Simulation summary

Ac1 B6 [P6/mmm] / r2SCAN / volume of the conventional unit cell (Z = 3) 280.3 Å³ / volume per atom 13.35 Å³